First-principles data

Within r2SCAN, SrAl2GeO6 (C2/c) (at 300 K) is found to have a lattice thermal conductivity along the a axis within a single 100 nm grain of 2.2 W/(m·K), an intragrain lattice thermal conductivity along b for a grain size of 100 nm of 1.7 W/(m·K) and an intragranular κ_lat along the c axis (grain size 100 nm) of 3.1 W/(m·K).

HgKRbTe (F-43m) was studied in HSE06, where its calculated smallest valence-to-conduction band gap at the same k-point equals 2.472 eV, its directionally averaged hole effective mass (harmonic mean) equals 0.627 m₀, its polycrystalline shear modulus in the Voigt-Reuss-Hill approximation equals 8.42 GPa, its isotropic Young's modulus in the Voigt–Reuss–Hill (VRH) scheme equals 21.08 GPa, its C11 equals 23.43 GPa and its C12 equals 9.48 GPa.

The neutral Nb vacancy (VNb) in monoclinic Nb2SrO6 (lattice site 4e, (x, y, z) = (0.48, 0.03, 0.36), at the Nb-rich chemical potential) was studied in r2SCAN, where its defect formation energy (no ionic relaxation) equals 19.24 eV and its Δμ_tot equals 1 Bohr magnetons.

A self-localized electron in Sr6ScAlB6O18 (R-3) was studied in r2SCAN, where its self-trapping energy equals 1.24 eV, its level position below the CBM equals 2.52 eV and its strain energy of the distorted lattice equals 1.28 eV.

Within PBEsol, GaIn3P3As (Cm) (remark: without LO-TO splitting) is found to have an ω_max(Γ) of 347 1/cm.

Within r2SCAN, Pb4ZnSeTe4 (Imm2) is found to have an electron effective mass m* of 0.57 m₀.

Within r2SCAN+rVV10, HZO glass (Zr:Hf = 64:36) (remark: a learned potential made the glass; this method failed its lab check; its conductivities tend to be low) is found to have a κ at room temperature in the Allen-Feldman model of 0.949 W/(m·K) and a D_th at room temperature of 0.373 mm²/s.

Within r2SCAN+rVV10, Ga2Mg3O6 (R3m) (biaxial ε_∥ = -2.4%, (0001) plane) is found to have a calculated smallest valence-to-conduction band gap at the same k-point of 3.605 eV.

Within r2SCAN, Al5GaRu6 (Immm) is found to have a lightness in the CIE L*a*b* color space of 62, an a* value of 31, a colour coordinate b* of -5 and a chroma in the CIE L*a*b* colour space of 31.

NH4AlBP2O8(OH) (P21/c) was studied in HSE06, where its calculated band gap equals 7.30 eV.

Within r2SCAN+rVV10, Hf25.5Al9.4O65.1 glass (remark: a learned potential made the glass) is found to have a mean Born effective charge of aluminum of 2.99 e, a mean Born effective charge of hafnium of 4.88 e and a mean Born effective charge of oxygen of -2.35 e.

Within HSE06, InTlRb2O4 (P2/m) is found to have a calculated band gap of 2.47 eV.